First-principles data

Crystal  Space group  Theory  N K-edge XANES first-peak cross section (full core hole) [Mb]  Energy of the first absorption maximum at the nitrogen K edge in the full-core-hole (FCH) approximation [eV]  N K-edge E_0 (first inflection, FCH) [eV]  Energy of the strongest N K-edge peak (full core hole) [eV]
Y4NCl5  C2/m, #12  r2SCAN, with a whole hole  2.243  398.4  397.9  398.4